Task: estimate the r²SCAN+rVV10 result for LiSrP (Pnma).
Answer: enthalpy of formation -1.2 eV per atom

Task: estimate the r²SCAN+U+rVV10 result for monoclinic TiCl3 (#15).
Answer: enthalpy of formation -1.8 eV per atom
As measured, TiCl3 (phase not stated) has a formation enthalpy of -165 kcal/mol, or -1.789 eV/atom (298 K).

Q: What does r²SCAN+rVV10 give for monoclinic Hg2SrO2 (#12)?
A: The enthalpy of formation is -1.5 eV per atom.

Q: What does optB88-vdW give for an atomically thin sheet of trigonal ScGe2SbS5 (#156) (layer number N = 1) (remark: doubtful: it includes the strain energy of another functional's geometry)?
A: The enthalpy of formation is -0.9 eV per atom.

Task: estimate the DFT (r2SCAN) result for rhombohedral Mg2La6As7 (#148).
Answer: enthalpy of formation -1.5 eV per atom

Q: What does DFT (r2SCAN) give for cubic ordered Mg0.5Zn0.5 (#221)?
A: The enthalpy of formation is -0.1 eV per atom.
Experiment gives MgZn (phase not stated) a formation enthalpy of -4 kcal/mol (298 K).

Q: What does DFT (r2SCAN) give for hexagonal SnIn2Au (#187)?
A: The enthalpy of formation is 0.0 eV per atom.

Q: What does hybrid DFT (HSE06) give for hexagonal LiKO (#194)?
A: The enthalpy of formation is -1.3 eV per atom.

Task: estimate the DFT (r2SCAN) result for tetragonal MnAcSi (#129).
Answer: enthalpy of formation -0.5 eV per atom

Task: estimate the DFT (r2SCAN) result for FeP4 (C2221).
Answer: enthalpy of formation -0.3 eV per atom

Task: estimate the DFT (LDA) result for ZrSSe (Cm) (remark: doubtful: it includes the strain energy of another functional's geometry).
Answer: enthalpy of formation -1.6 eV per atom

Q: What does r²SCAN+U give for triclinic Tc3CrYSr3O12 (#1)?
A: The enthalpy of formation is -2.7 eV per atom.